Simulation summary

With DFT-r2SCAN, we obtain for the La-Cu-In compound La2CuIn3 (space group Pmm2, no. 25) a PDOS(EF) of lanthanum 5d orbitals per eV per atom of La of 1.00, a PDOS(EF) of lanthanum 4f orbitals per eV per atom of La of 0.075, a PDOS(EF) of copper 3d orbitals per eV per atom of Cu of 0.096, a PDOS(EF) of indium 5s orbitals per eV per atom of In of 0.013 and a PDOS(EF) of indium 5p orbitals per eV per atom of In of 0.34.
Calculations on Va_O–Va_O in monoclinic HfO2 (space group P2_1/c, no. 14) with DFT-HSE06 yield a transition level ε(4+/3+) measured from the VBM of 3.16 eV, a transition level ε(4+/3+) measured down from the CBM of 2.53 eV, a transition level ε(3+/2+) measured from the VBM of 3.47 eV, a transition level ε(3+/2+) measured down from the CBM of 2.22 eV, a transition level ε(2+/+) measured from the VBM of 3.61 eV and a transition level ε(2+/+) measured down from the CBM of 2.07 eV.
With DFT-HSE06, we obtain for Li2PbCeBr8 (space group P-1) a calculated min. direct gap of 1.85 eV, a calculated band gap with SOC of 1.64 eV and a calculated Eg^dir (with SOC) of 1.68 eV.
Calculations on Pm-3m SrTiO3(110) on R-3 CaPtF6(01-12) with r2SCAN+rVV10 with HSE06 band edges yield a valence band offset ΔEv (positive if lower in CaPtF6) of 1.66 eV and a conduction band offset ΔEc (positive if lower in CaPtF6) of 0.35 eV.